First-principles data

Al₈Si [I4/mmm] was studied in r2SCAN, where its elastic constant (C11) equals 149 GPa, its elastic constant (C12) equals 63.1 GPa, its elastic constant (C13) equals 70.7 GPa, its elastic constant (C33) equals 135 GPa, its elastic constant (C44) equals 42.1 GPa and its elastic constant (C66) equals 29.8 GPa.
Within r2SCAN, the (111) MgRu₂Sb surface [Fm3̄m] is found to have a surface energy of 1.9 J/m2.
Ta₂TiSi₃C₆ [P3m1] (+3.6% [0001]/[112̄0] shear strain) was studied in PBEsol, where its lowest optical phonon at the zone centre (negative if imaginary) equals 39.91 cm⁻¹.
Within r2SCAN, Ni₃AgSb₈ [R3̄] is found to have a colour CIELAB (L*) of 85, a colour CIELAB (a*) of -1, a colour CIELAB (b*) of 2 and a colour CIELAB (C*) of 2.
Holes in SrHfSiO₅ [C2/c] was studied in HSE06 + spin-orbit coupling, where its Seebeck coefficient at 300 K (doping 1e+18 per cm³) equals 720 μV/K, its Seebeck coefficient at 300 K (doping 1e+19 per cm³) equals 521 μV/K, its Seebeck coefficient at 300 K (doping 1e+20 per cm³) equals 322 μV/K and its Seebeck coefficient at 300 K (doping 1e+21 per cm³) equals 117 μV/K.
La₃MnPt₈ [R3m] was studied in r2SCAN, where its electrons per atom (filled shells, Pt 5d) equals 8.9 and its band centre from the Fermi level (filled shells, Pt 5d) equals -3.46 eV.
Within HSE06 + spin-orbit coupling, holes in ordered Zr₀.₅Ti₀.₅Se₂ [P2/m] is found to have a highest power factor over relaxation time (300 K) of 6.3 ×10¹⁰ W/(m K² s), a highest power factor over relaxation time (600 K) of 19 ×10¹⁰ W/(m K² s) and a highest power factor over relaxation time (900 K) of 34 ×10¹⁰ W/(m K² s).
FeAlTeO₆ [P3̄1c] (T = 300 K) was studied in r2SCAN+U, where its lattice thermal conductivity (a) equals 13 W/(m K), its lattice thermal conductivity (b) equals 13 W/(m K) and its lattice thermal conductivity (c) equals 11 W/(m K).